compound  space group  case  theory  remark  result
Sc5Si3(10-10) (P63/mcm)/CuGaS2(101) (I-42d) stack  -  -  r2SCAN+rVV10  this method failed a lab check: work of separation  work of separation 2.21 J/m²
LuWN3  P21/m  -  r2SCAN  -  static permittivity 19.7
CdGeSe2  P4/mmm  -  rVV10  -  volume 24.0 Å³/atom
zircon-type erbium orthovanadate  -  n-type carriers  HSE06  -  highest power factor over relaxation time (300 K) 4.4 ×10¹⁰ W/(m K² s); highest power factor over relaxation time (600 K) 12 ×10¹⁰ W/(m K² s); highest power factor over relaxation time (900 K) 20 ×10¹⁰ W/(m K² s)
LaIrPtGa2  Cmme  Ge dopant on a Ga site (5-fold site), 1 in 12  PET-MAD-S 1.6 (machine-learned potential)  -  substitution energy -0.24 eV
CuAuGa2O4  P-6m2  (11-20) surface plane, outermost layer CuAuGa2O4, subsurface CuAuGa2O4  r2SCAN  -  outer atoms move out from slab middle (Cu) -0.12 Å; outer atoms move out from slab middle (Au) 0.04 Å; outer atoms move out from slab middle (Ga) -0.20 Å; outer atoms move out from slab middle (O) 0.03 Å
Mn2CuGe  P4/mmm  -  PBEsol  -  volume 12.1 Å³/atom
HgMo2Te4  P-3m1  -  HSE06+D3  -  theoretical band gap 0.83 eV
Ruddlesden–Popper SrTb2Fe2O7  -  -  r2SCAN+U  -  distance to the next valence band of its spin 0.00 eV
CaOsRuO6  P312  on the lattice of SrOsRuO6  LDA  -  theoretical band gap 0.18 eV
Ge5S4Se  R-3m  -  PBEsol  without LO-TO splitting  top optical phonon 251 cm-1
Te-Ge-As glass (44 at.% Ge and 6 at.% As, balance Te)  -  -  r2SCAN+rVV10  a learned potential made the glass  density 5.475 g/cm³; Young's modulus 27.6 GPa; mean coordination 2.98; mean bond length 2.678 Å; formation energy 0.0669 eV/atom
La8O8Te3Se  P4/mmm  -  r2SCAN  -  mean Bader basin volume (La) 20.3 Å³; mean Bader basin volume (O) 13.7 Å³; mean Bader basin volume (Te) 43.4 Å³; mean Bader basin volume (Se) 37.9 Å³
SrLaZnRuO6  F-43m  (110) surface plane  r2SCAN  -  surface ionization energy 5.87 eV
WMoTe2Se2  P-6m2  -  r2SCAN+rVV10  -  energy of formation -0.42 eV/atom
NiAl(110) on MgO(110) (rock salt structure)  -  -  r2SCAN+rVV10 with HSE06 band edges  -  electron barrier 2.70 eV
TiBi  P63/mmc  -  r2SCAN  -  mean Bader basin volume (Ti) 13.0 Å³; mean Bader basin volume (Bi) 35.0 Å³
Cs2NaAl3F12  R-3m  hole carriers  r2SCAN + SOC  The holes are so heavy that they may hop rather than move in bands, which the calculation assumes  Seebeck coefficient at 600 K (doping 1e+18 per cm³) 876 μV/K; Seebeck coefficient at 600 K (doping 1e+19 per cm³) 678 μV/K; Seebeck coefficient at 600 K (doping 1e+20 per cm³) 479 μV/K; Seebeck coefficient at 600 K (doping 1e+21 per cm³) 280 μV/K
TaNbWMo  P4/nmm  -  r2SCAN  -  density of states within about 0.4 eV of the Fermi level 0.728 states/eV per atom; energy relative to the P4mm order 1.070 meV/atom
Lu4Pd5In  P4/mmm  -  SevenNet-l3i5 (machine-learned potential)  -  elastic constant C44 19.31 GPa; Poisson's ratio (Hill average) 0.406; longitudinal speed of sound in a polycrystal 3.400 km/s; transverse speed of sound in a polycrystal 1.352 km/s; elastic Debye temperature 168.1 K
LiHfPtAl  F-43m  (331) surface plane  r2SCAN  may be polar  surface energy 1.92 J/m2
NdTeO3Br  P4/nmm  -  r2SCAN+rVV10  has imaginary modes  most imaginary phonon frequency -147 cm-1; highest phonon frequency 820 cm-1; highest longitudinal phonon frequency at gamma 679 cm-1
LaCuSnSe3  P21/m  -  r2SCAN+rVV10  -  electron density of states mass 1.2 m_e; effective density of conduction states at 300 K 3.1e+19 per cm³; distance to the next conduction band 0.28 eV; hole mass 0.86 m_e; hole density of states mass 1.3 m_e; effective density of valence states at 300 K 3.5e+19 per cm³
CaMn2F6  P42/mnm  -  r2SCAN + SOC  -  magnetic anisotropy constant -0.072 MJ/m³; magnetic anisotropy energy -0.028 meV per magnetic atom
CuRhO2(10-14) (R-3m)/SrTiO3(110) (Pm-3m) stack  -  -  r2SCAN+rVV10  -  shortest distance across 1.78 Å
CuPt-ordered GaAlAs2  R3m  (10-11) surface  r2SCAN  may be polar  surface energy 1.00 J/m2
Cr2ZrTaO8  Cmmm  -  r2SCAN+U  -  permittivity at 633 nm (ε1) 4.6; permittivity at 633 nm (ε2) 0.41
ReRhCoSi  F-43m  on the lattice of MnRhCoSi  PBEsol  -  lowest optical phonon at the zone centre (negative if imaginary) -36.90 cm⁻¹
LaMg3Pd2  C2/m  -  r2SCAN  -  nearest neighbours (Mg–Pd) 2.67 Å; nearest neighbours (La–Pd) 3.08 Å
AgMgScF6  P-31c  -  r2SCAN  -  static permittivity 6.4
Na2Ga2GeO6  C2/m  Ge-on-Ga antisite defect, in the growth that favours it most  r2SCAN with HSE06 band edges  further charges may be stable  formation energy with Fermi level at valence band top (charge +1) -3.02 eV; formation energy with Fermi level at valence band top (charge -1) 7.00 eV
Cr3Se3S  Cm  -  r2SCAN  -  elastic constant (C44) 32.7 GPa; elastic constant (C55) 31.1 GPa; elastic constant (C66) 38.9 GPa; elastic constant (C15) -4.3 GPa; elastic constant (C25) -4.7 GPa; elastic constant (C35) -5.7 GPa